When sodium fluorotitanate (P-31m) is calculated with r2SCAN meta-GGA, the cell volume V is 114.7 Å³, the number of atoms in the cell is 9 and the volume per atom is 12.74 Å³.
When ZrNi₅ (C2/m) is calculated with DFT (PBEsol), the unit cell volume (Z = 2) is 142.9 Å³.
When CsAuSe (Cmcm) is calculated with HSEsol, the unit cell volume (12 atoms) is 426.5 Å³.
When Ba₈LaZr₇O₂₄ (Pm-3m) is calculated with r2SCAN0, the unit-cell volume (Z = 1) is 606.0 Å³.
We ran r2SCAN meta-GGA on Heusler Co₂MnSi (Fm-3m) and found that its cell volume is 173.9 Å³, its number of atoms in the cell is 16 and its volume per atom is 10.87 Å³.
When gallium(III) nitride (Pm-3n) is calculated with HSE06 hybrid DFT, the cell volume V (Z = 6) is 167.2 Å³.
We ran PET-OMat-S+D3(BJ) (machine-learned potential) on Mg₃ZnO₄ (Pm-3m) and found that its volume of the conventional unit cell is 76.03 Å³ and its number of formula units Z is 1.
When hafnium zirconate (I4₁md) is calculated with r2SCANh, the unit cell volume is 303.4 Å³ and the number of atoms in the cell is 24.
We ran r2SCAN meta-GGA on Li₄BaSb₂ (R-3m) and found that its unit cell volume (hexagonal axes) is 521.3 Å³ and its number of formula units Z is 3.
We ran r2SCAN+rVV10 on La2NiPtSi2 (Pc) and found that its volume of the conventional unit cell (Z = 2) is 253.4 Å³ and its volume per atom is 21.12 Å³.
We ran DFT (PBEsol) on Sr₃SiS (Pm-3m) and found that its unit-cell volume (Z = 1) is 167.8 Å³.
When MgCdS₂ (P-4m2) is calculated with rVV10, the conventional cell volume (4 atoms) is 97.73 Å³.